Calculated properties

| formula | symmetry | system | functional | phonon frequency below which 50% of the heat is carried [cm⁻¹] | phonon frequency below which 90% of the heat is carried [cm⁻¹] |
|---|---|---|---|---|---|
| wurtzite manganese selenide | - | temp. 300 K | r2SCAN | 38 | 79 |
| X1-thulium oxyorthosilicate | - | temp. 600 K | r2SCAN | 52 | 257 |
| FeIn(AsO4)2 | I-4m2 | temp. 600 K | r²SCAN+U | 82 | 284 |
| A15 trimolybdenum silicide | Pm-3n | temp. 600 K | r2SCAN | 113 | 244 |
| Sr2Zr3O8 | C2/m | temp. 300 K | r2SCAN | 56 | 152 |
| CaMnTeO6 | P312 | at 300 K | r²SCAN+U | 92 | 187 |
| Sr2TaN3 | C2/c | temp. 300 K | r2SCAN | 47 | 168 |
| MnAsO4·H2O | C2/c | temp. 300 K | r²SCAN+U | 70 | 182 |
| α-Si3N4 | P31c | at 300 K | r2SCAN | 125 | 253 |
| Zn3Ga2Cr12S24 | I-4m2 | temp. 300 K | r2SCAN | 57 | 96 |
| pseudocubic Si3P4 | P-43m | at 300 K | r2SCAN | 102 | 202 |
| alpha-Bi(SeO3)Cl | - | temp. 300 K | r2SCAN | 28 | 109 |
| CoMn3O8 | P63mc | at 300 K | r²SCAN+U | 91 | 188 |
| raspite (PbWO4) | P21/c | at 300 K | r2SCAN | 37 | 344 |
| indium niobate | C2/m | temp. 300 K | r2SCAN | 61 | 256 |
| BaMnSbF | P4/nmm | temp. 300 K | r²SCAN+rVV10 | 49 | 91 |
| BaMn2(PO4)2 | R-3 | temp. 300 K | r²SCAN+U | 59 | 263 |
| Y3Mg2TiS8 | R-3m | temp. 600 K | r2SCAN | 44 | 112 |
| chalcopyrite AgGaSe2 | I-42d | at 300 K | r²SCAN+rVV10 | 38 | 104 |
| PtIn6Si2O9 | Fm-3m | temp. 300 K | r2SCAN | 48 | 169 |
| NaNbSeS | P6_3mc | temp. 300 K | r2SCAN | 92 | 147 |
| BaCaGe | Pnma | temp. 300 K | r2SCAN | 28 | 87 |
| scandium(III) sulfide | Pnma | temp. 600 K | r2SCAN | 70 | 303 |
| gray selenium | - | temp. 300 K | r²SCAN+rVV10 | 40 | 118 |